Calculated properties

At the r2SCAN meta-GGA level, the Ge 3d core level of Ti<sub>5</sub>Ge<sub>3</sub> in P6<sub>3</sub>/mcm, hexagonal (reference: germanium, in space group 227) shows a binding energy from the Fermi level of 28.24 eV, a binding energy shift of -1.12 eV, an initial state part of the shift of -0.89 eV and a screening part of the shift of -0.23 eV.

According to HSE06 hybrid DFT, the Sc 2p3/2 core level of Sc2MgGa2 in P4/mbm has a binding energy from the Fermi level of 398.21 eV.

At the r2SCAN meta-GGA level, the Y 3d core level of Y<sub>3</sub>Pd<sub>5</sub> in Cmcm, orthorhombic (reference: yttrium, in space group 194) shows a binding energy from the Fermi level of 156.24 eV, a binding energy shift of 0.44 eV, an initial state part of the shift of 0.00 eV and a screening part of the shift of 0.44 eV.